DFT results

We ran r²SCAN+rVV10 on Ac1 Au3 Ba2 Si3 (space group P-6m2, hexagonal) and found that its largest principal plasma frequency is 4.73 eV and its plasma frequency anisotropy (ωp,max − ωp,min) is 4.09 eV.